Calculated properties

At the rVV10 level, GeSb2STe3 (R3m) shows a unit-cell volume (hexagonal axes) of 642.3 Å³ and a number of atoms in the cell of 21.

According to DFT-r2SCAN, RhCuSe4 (P2/m) has a unit-cell volume of 124.0 Å³ and a number of formula units Z of 1.

At the PET-OMat-S (machine-learned potential) level, Sc₃InN₄ (P4/mmm) shows a unit-cell volume of 95.42 Å³ and a number of atoms in the cell of 8.

At the DFT-r2SCAN level, BaAg₂Ge₂ (I4/mmm) shows a unit-cell volume of 229.9 Å³ and a number of atoms in the cell of 10.

According to DFT-HSE06, TaVN₂ (Cmc2₁) has a unit-cell volume of 153.2 Å³, a number of formula units Z of 4 and a volume per atom of 9.578 Å³.

At the DFT-PBEsol level, LaYMn2Ru2P4 (C222) shows a unit-cell volume of 306.2 Å³, a number of formula units Z of 2 and a volume per atom of 15.31 Å³.

At the HSEsol level, Cu₃Sn (I4/mmm) shows a unit-cell volume (8 atoms) of 111.0 Å³.

According to DFT-r2SCAN, WC-type molybdenum mononitride (P-6m2) has a unit-cell volume (2 atoms) of 20.14 Å³.

At the r2SCAN+rVV10 level, Mn₅Br₆Cl₆ (P1) shows a unit-cell volume of 426.0 Å³ and a number of formula units Z of 1.

At the PBE+U level, Tb2NiO4 (Cmce) shows a unit-cell volume (Z = 4) of 350.0 Å³.

At the r2SCAN+rVV10 level, Sc₂V₃Sb₄ (I4/mmm) shows a unit-cell volume of 370.1 Å³ and a number of formula units Z of 2.

At the r2SCAN+rVV10 level, SiSe3 (P21/c) shows a unit-cell volume of 468.0 Å³ and a number of formula units Z of 4.